{"formula": "orthorhombic LiRb₂Sb", "sg": "No. 63", "xc": "r2SCAN+rVV10", "abs(CQ) for Li [MHz]": 0.361, "frequency of the uppermost Li NQR line [MHz]": 0.181, "principal component of the electric field gradient at the antimony site [×10²¹ V/m²]": 2.74, "(Vxx − Vyy)/Vzz at the Sb site": 0.24, "abs(CQ) for Sb [MHz]": 36.0, "frequency of the uppermost Sb NQR line [MHz]": 10.7}
{"formula": "tetragonal VNbSr₂O₆", "sg": "No. 87", "xc": "r2SCAN+U", "phonon cutoff frequency [cm-1]": 806, "phonon band centre [cm-1]": 326, "ΘD from the first moment of the phonon DOS [K]": 626, "largest phonon band gap [cm-1]": 81, "zero-point energy [meV/atom]": 60.7, "constant-volume specific heat capacity at 298 K [J g⁻¹ K⁻¹]": 0.477}
{"formula": "orthorhombic BeNa₂F₄", "sg": "No. 40", "experiment": "BeNa2F4 (orthorhombic S1_2, Pnma): density = 2.475 g/cm³", "xc": "r²SCAN", "ρ [g/cm³]": 2.70, "cohesive energy Ec [eV atom⁻¹]": 4.60}
{"formula": "cubic MnCrTi₂", "sg": "No. 225", "xc": "r²SCAN", "net magnetic moment μ [μ_B/atom]": 0.7}
{"formula": "tetragonal CuWTa₂", "sg": "No. 123", "xc": "EAM (force field)", "remark": "doubtful: it relaxed to a cell whose proportions differ from the given one's by over 8%; without LO-TO splitting", "highest-frequency Γ mode without LO–TO splitting [cm-1]": 203}
{"formula": "Ca2LaZn9", "sg": "R-3m", "xc": "r²SCAN", "Ca 3d projected DOS at the Fermi level (states/eV per Ca atom)": 0.63, "La 5d projected DOS at the Fermi level (states/eV per La atom)": 0.93, "La 4f projected DOS at the Fermi level (states/eV per La atom)": 0.13, "Zn 3d projected DOS at the Fermi level (states/eV per Zn atom)": 0.008}
{"formula": "Ca3SiO", "sg": "Pm-3m", "case": "electrons", "xc": "HSE06+SOC", "S (900 K, doping 1e+18 cm⁻³) [μV K⁻¹]": -47, "S (900 K, doping 1e+19 cm⁻³) [μV K⁻¹]": -277, "S (900 K, doping 1e+20 cm⁻³) [μV K⁻¹]": -145}
{"formula": "monoclinic VPrO₄", "sg": "No. 14", "experiment": "VPrO4 (I41/amd): density = 4820 kg/m³", "xc": "r²SCAN", "ρ [g/cm³]": 5.21, "decomposition energy (negative if stable) [meV/atom]": 23}
{"formula": "K2Cu3InF12", "sg": "C2/m", "xc": "r²SCAN", "enthalpy of formation [eV atom⁻¹]": -2.3}
{"formula": "V5MoGe2", "sg": "P-4m2", "xc": "PBEsol with the coupling to phonons", "Sommerfeld coefficient [mJ/(mol K²)]": 64.30}
{"formula": "tetragonal Ni₂LaP₂", "sg": "No. 139", "xc": "PBEsol", "ρ × λ parallel to the c axis [10⁻¹⁶ Ω m²]": 12.63}
{"formula": "monoclinic Sn₂ZrHfS₈", "sg": "No. 12", "xc": "PBEsol", "remark": "doubtful: the result may have an error that comes from the set-up or the analysis", "me* [mₑ]": 0.28}